hexagonal Dy3CuSiS7 (P6_3) by r2SCANh => unit-cell volume 477.8 Å³, number of formula units Z 2
orthorhombic WNi3 (Pmmn) by r2SCAN => unit-cell volume (8 atoms) 92.56 Å³
rhombohedral ordered Ge0.5Si2.5C (R3m) by HSE06 => unit-cell volume (hexagonal axes) 359.2 Å³, number of atoms in the cell 24
tetragonal Na5NiSO2 (P4/mmm) by CHGNet 0.3.0 (machine-learned potential) => unit-cell volume 169.8 Å³, number of atoms in the cell 9
monoclinic lead pyrophosphate (P2_1/c) by PBEsol => unit-cell volume (22 atoms) 341.8 Å³
trigonal Cs2LiInCl6 (P-3m1) by r2SCAN => unit-cell volume 290.6 Å³, number of formula units Z 1
trigonal In2AlAsSb2 (P3m1) by r2SCAN+SOC => unit-cell volume (12 atoms) 371.1 Å³
CuZnP2O7 (C2/c) by r2SCAN => unit-cell volume (Z = 4) 475.2 Å³
Sc2O3 (R-3) by MACE-MPA-0 (machine-learned potential) => unit-cell volume (hexagonal axes, Z = 6) 379.4 Å³
hexagonal sodium fluoride (P6_3/mmc) by r2SCAN => unit-cell volume (8 atoms) 97.28 Å³
orthorhombic Sc2Zn (Cmcm) by r2SCAN => unit-cell volume 245.8 Å³, number of formula units Z 4
tetragonal Sc4Zr2Bi2ON (I4/mmm) by PET-OMat-S (machine-learned potential) => unit-cell volume (20 atoms) 372.0 Å³
cubic iron disilicide (Fm-3m) by WC => unit-cell volume 154.4 Å³, number of atoms in the cell 12
rhombohedral Ti2Ru4PtAl3 (R3m) by PET-OMat-S (machine-learned potential) => unit-cell volume (hexagonal axes, 30 atoms) 423.4 Å³
tetragonal LaYMg6 (P4/mmm) by PBEsol => unit-cell volume (Z = 1) 198.2 Å³, volume per atom 24.78 Å³
trigonal Hg3Zn5S7Se (P3m1) by AM05 => unit-cell volume 357.8 Å³, number of formula units Z 1, volume per atom 22.36 Å³
trigonal MgZn2S3 (P3m1) by AM05 => unit-cell volume (Z = 2) 245.5 Å³
orthorhombic Gd3Pd2Si3 (Cmcm) by PBE+U => unit-cell volume (32 atoms) 648.0 Å³, volume per atom 20.25 Å³
orthorhombic Cs2SnBrI3 (Immm) by r2SCAN => unit-cell volume (14 atoms) 696.2 Å³, volume per atom 49.73 Å³
monoclinic Rb2CoSe2O6 (C2/m) by PBE+U => unit-cell volume (Z = 2) 365.2 Å³
monoclinic Ge2In2STe4 (Cm) by PBEsol => unit-cell volume (Z = 2) 490.0 Å³, volume per atom 27.22 Å³
monoclinic tantalum oxyphosphate (P2_1/c) by r2SCAN => unit-cell volume (Z = 4) 355.9 Å³
tetragonal FeCo4 (I4/m) by MACE-MPA-0 (machine-learned potential) => unit-cell volume (10 atoms) 111.7 Å³
cubic SrF2 (Fm-3m) by PBEsol => unit-cell volume (12 atoms) 190.8 Å³, volume per atom 15.90 Å³